Computed values

With r2SCAN meta-GGA, we obtain for MoTi₂C (Cmcm) a formation energy of -0.35 eV per atom.

With r2SCAN meta-GGA, we obtain for ordered Hf₀.₅Ti₀.₅RhSb (Pm) a formation energy of -0.99 eV per atom.